Calculated properties

1. A15 V3Si in Pm-3n: r2SCAN meta-GGA elastic shear modulus 86 GPa